First-principles data

compound; symmetry; case; functional; remark; result
La2CoPtO6; R-3; -; r²SCAN+U; -; electron effective mass 2.50 m_e
TiNb2Ir5; Pbam; -; r2SCAN meta-GGA; -; "ε″ (interband, 3 eV) 30; ε″ (interband, 5 eV) 14"
CsLiLaRuO6; F-43m; -; SCAN+rVV10; -; cell volume per atom 15 A^3/atom
Ca5LaAu6; Cmmm; -; r2SCAN meta-GGA; -; density of states at the Fermi level 0.65 per eV per atom
YMnGa4; Cmcm; -; r2SCAN meta-GGA; -; ρλ along the worst axis 30.1 ×10⁻¹⁶ Ω m²
Ge2Te2Se; Cmc21; (130)-oriented surface; r²SCAN+rVV10; perhaps lowered by a distortion; surface energy γ 0.3 J/m²
La4SnBi2Se; P2/m; -; r²SCAN+rVV10; -; "shear modulus μ 30.9 GPa; Young's modulus E 78.0 GPa; ν 0.26; theoretical density 7.12 g/cm³; modulus of hydrostatic compression 55.0 GPa; A_U 1.6"
Sr10Ni5O19; Immm; (001)-oriented surface; r2SCAN meta-GGA; -; workfunction 3.5 eV